Task: estimate the r2SCAN+rVV10 result for glassy As$_{29}$Te$_{71}$ (remark: a learned potential made the glass).
Answer: vibrational entropy at 300 K 5.86 k_B per atom and zero-point energy 19.1 meV/atom

Q: What does r2SCAN+rVV10 give for glassy Zr$_{0.78}$Ta$_{0.22}$O$_{2.11}$ (remark: a learned potential made the glass)?
A: The vibrational entropy at 300 K is 2.31 k_B per atom and the zero-point energy is 69.0 meV/atom.